DFT results

Q: What does TPSS give for orthorhombic PtIrGe2 (space group Pmc2_1, #26)?
A: The volume of the unit cell (8 atoms) is 128.3 Å³ and the volume per atom is 16.04 Å³.

Q: What does PBE give for Hg5S2Se2Te (space group C222)?
A: The unit-cell volume is 1226 Å³ and the number of atoms in the cell is 40.

Task: estimate the AM05 result for VCr2SiC4 (space group P3m1).
Answer: unit cell volume (8 atoms) 81.75 Å³

Q: What does PBEsol give for AgSbO3 (space group Fd-3m)?
A: The cell volume V is 1089 Å³ and the number of atoms in the cell is 80.

Task: estimate the r2SCAN+rVV10 result for monoclinic Mg3Rh2Cu2CdSb4 (space group Pm, #6).
Answer: conventional cell volume 235.3 Å³ and number of formula units Z 1

Q: What does r2SCAN give for Sc5Si3N (space group P63/mcm)?
A: The cell volume (Z = 2) is 309.8 Å³.

Q: What does r2SCAN give for Ti4C (space group R-3m)?
A: The unit-cell volume (hexagonal axes) is 224.2 Å³, the number of atoms in the cell is 15 and the volume per atom is 14.95 Å³.

Task: estimate the r2SCAN result for Ga2AlAsSb2 (space group P1).
Answer: unit cell volume (6 atoms) 161.4 Å³

Task: estimate the RPBE result for cubic NbRu2Ir (space group Fm-3m, #225).
Answer: cell volume 248.0 Å³ and number of atoms in the cell 16

Task: estimate the HSE12 result for monoclinic RbCrTeS (space group Cm, #8).
Answer: volume of the unit cell (Z = 6) 636.7 Å³ and volume per atom 26.53 Å³

Task: estimate the rev-vdW-DF2 result for orthorhombic La2YSc (space group Pmmm, #47).
Answer: unit cell volume (Z = 1) 125.6 Å³

Task: estimate the optB88-vdW result for Zr6AlSiC4 (space group P-6m2).
Answer: unit cell volume 187.1 Å³ and number of atoms in the cell 12

Q: What does PBE give for tetragonal ZnIn2 (space group I4/mcm, #140)?
A: The unit cell volume (Z = 4) is 275.6 Å³.

Q: What does PET-OMat-S (machine-learned potential) give for monoclinic Ta2FeMo2Ni (space group C2/m, #12)?
A: The cell volume V (12 atoms) is 179.4 Å³ and the volume per atom is 14.95 Å³.

Task: estimate the PET-OMAD-S+D3(BJ) (machine-learned potential) result for monoclinic HfPt3S3Se5 (space group Pm, #6) (remark: doubtful: it relaxed to a cell whose proportions differ from the given one's by over 8%).
Answer: unit cell volume 227.9 Å³ and number of atoms in the cell 12

Task: estimate the HSE06 result for tetragonal ScTiZr6Cu4 (space group I4mm, #107).
Answer: volume of the unit cell (24 atoms) 454.4 Å³